PBEsol+SOC run on AlCoPtZr (No. 216) (remark: not the ground state) finished: magnetic moment = 1.47 μB per formula unit
DFT-r2SCAN run on BaN₄WZr (No. 33) finished: magnetic moment = 0.00 μB per formula unit
DFT-r2SCAN run on K₃S₄W (No. 62) finished: magnetic moment = 0.00 μB per formula unit
r²SCAN+rVV10 run on Hf5Al2C3 (R-3m) finished: magnetic moment = 0.00 μB per formula unit
DFT-r2SCAN run on Gd₁₀Lu₃O₂₄Sc₃ (No. 2) finished: magnetic moment = 0.00 μB per formula unit
DFT-r2SCAN run on Bi₂ClO₄Yb (No. 123) finished: magnetic moment = 0.00 μB per formula unit
DFT-r2SCAN run on Co₃MgZn₂ (No. 156) (remark: the magnetic order is undecided) finished: magnetic moment = 5.5 μB per formula unit
DFT-r2SCAN run on YRhWO6 (P212121) finished: magnetic moment = 0.00 μB per formula unit
DFT-PBE run on Co3NiSb12 (R-3) finished: magnetic moment = 0.00 μB per formula unit
DFT-r2SCAN run on KTa3S6 (P-62m) finished: magnetic moment = 0.00 μB per formula unit
DFT-PBEsol run on Sc3SnB (Pm-3m) finished: magnetic moment = 0.00 μB per formula unit
DFT-r2SCAN run on Co₂F₁₂Mg₃ (No. 113) finished: magnetic moment = 0.00 μB per formula unit
r²SCANh run on Ba24CrHf5O36 (P-1) (remark: the magnetic order is undecided) finished: magnetic moment = 2.00 μB per formula unit
r²SCAN+rVV10 run on C1b MnPtSn finished: magnetic moment = 3.9 μB per formula unit
DFT-r2SCAN run on CdIn2SnP4 (I-4) finished: magnetic moment = 0.00 μB per formula unit
r²SCAN+U run on Hg₄O₂₅Ta₄Ti₆ (No. 5) finished: magnetic moment = 0.00 μB per formula unit